Computed values

Q: What does DFT-r2SCAN give for ReC2 [P63/mmc]?
A: The volume is 9.7 Å³/atom.